Calculated properties

Compound, Space group, Case, Method, Result
ordered In0.75Al0.25Sb, P-43m, "(210) face, terminated by Sb over 2 In, from the bulk band edges", DFT-HSE06, surface ionization energy 4.53 eV
LiAg3HfTe4, P-43m, -, DFT-HSE06, electron effective mass 0.97 m_e